Simulation summary

Compound; Symmetry; Functional; Result
FeAuO4; I41md; r²SCAN+U; "mean Bader basin volume (Fe) 7.5 Å³; mean Bader basin volume (Au) 12.2 Å³; mean Bader basin volume (O) 11.4 Å³"
Mn4O7F; Cc; r²SCAN+U; "mean Bader basin volume (Mn) 6.9 Å³; mean Bader basin volume (O) 10.9 Å³; mean Bader basin volume (F) 10.3 Å³"
Cs2Cu2USe4; C2/m; r²SCAN+rVV10; "mean Bader basin volume (Cs) 35.7 Å³; mean Bader basin volume (Cu) 14.4 Å³; mean Bader basin volume (U) 20.6 Å³; mean Bader basin volume (Se) 31.6 Å³"
Co3Nb(PO4)4; Pm; r²SCAN+U; "mean Bader basin volume (Co) 9.3 Å³; mean Bader basin volume (Nb) 9.4 Å³; mean Bader basin volume (P) 2.8 Å³; mean Bader basin volume (O) 14.8 Å³"
Ba2LaBiO6; C2/m; r2SCAN meta-GGA; "mean Bader basin volume (Ba) 24.4 Å³; mean Bader basin volume (La) 17.7 Å³; mean Bader basin volume (Bi) 12.4 Å³; mean Bader basin volume (O) 15.2 Å³"
Yb2Cu(BO3)2; C2/m; r2SCAN meta-GGA; "mean Bader basin volume (Yb) 13.4 Å³; mean Bader basin volume (Cu) 11.4 Å³; mean Bader basin volume (B) 1.5 Å³; mean Bader basin volume (O) 12.8 Å³"
Sc2Cu3Ga4; Cmce; r2SCAN meta-GGA; "mean Bader basin volume (Sc) 11.8 Å³; mean Bader basin volume (Cu) 15.3 Å³; mean Bader basin volume (Ga) 17.5 Å³"
GaAl2Ge; R3m; r2SCAN meta-GGA; "mean Bader basin volume (Ga) 24.1 Å³; mean Bader basin volume (Al) 11.4 Å³; mean Bader basin volume (Ge) 28.6 Å³"
C14H9F5N2O2; P21; r²SCAN+rVV10; "mean Bader basin volume (C) 8.7 Å³; mean Bader basin volume (H) 4.7 Å³; mean Bader basin volume (O) 16.0 Å³; mean Bader basin volume (N) 16.5 Å³; mean Bader basin volume (F) 14.7 Å³"
LaY2AlN; P4/mmm; r2SCAN meta-GGA; "mean Bader basin volume (La) 23.9 Å³; mean Bader basin volume (Y) 18.2 Å³; mean Bader basin volume (Al) 41.1 Å³; mean Bader basin volume (N) 15.5 Å³"
CoNiCuSi; F-43m; r2SCAN meta-GGA; "mean Bader basin volume (Co) 10.7 Å³; mean Bader basin volume (Ni) 10.9 Å³; mean Bader basin volume (Cu) 9.9 Å³; mean Bader basin volume (Si) 11.4 Å³"
SrHBr; P4/nmm; r2SCAN meta-GGA; "mean Bader basin volume (Sr) 18.8 Å³; mean Bader basin volume (H) 11.9 Å³; mean Bader basin volume (Br) 34.8 Å³"